DFT results

## As3 Ga1 In2 in I-4m2
r²SCAN+rVV10 results
one-dimensional rms displacement of In atoms at 298 K: 0.107 Å
one-dimensional rms displacement of Ga atoms at 298 K: 0.100 Å
one-dimensional rms displacement of As atoms at 298 K: 0.096 Å

## B4 Ba1 S7 in Pmn2<sub>1</sub>
r2SCAN results
one-dimensional rms displacement of Ba atoms at 298 K: 0.099 Å
one-dimensional rms displacement of B atoms at 298 K: 0.078 Å
one-dimensional rms displacement of S atoms at 298 K: 0.077 Å

## Ba3Nb16O23 in Cmmm
r2SCAN results
one-dimensional rms displacement of Ba atoms at 298 K: 0.082 Å
one-dimensional rms displacement of Nb atoms at 298 K: 0.053 Å
one-dimensional rms displacement of O atoms at 298 K: 0.071 Å

## Ba3 Mg1 O9 Pt2 in P6<sub>3</sub>/mmc
r2SCAN results
one-dimensional rms displacement of Ba atoms at 298 K: 0.088 Å
one-dimensional rms displacement of Mg atoms at 298 K: 0.075 Å
one-dimensional rms displacement of Pt atoms at 298 K: 0.063 Å
one-dimensional rms displacement of O atoms at 298 K: 0.095 Å